Simulation summary

Mg$_{2}$BiAsP$_{2}$ in P1; GGA-PBEsol (remark: doubtful: the cell and its end members may not have kept one structure); mixing enthalpy with respect to C2 Mg$_{2}$AsP$_{3}$ and C2 Mg$_{2}$Bi$_{3}$As: 20.54 meV/atom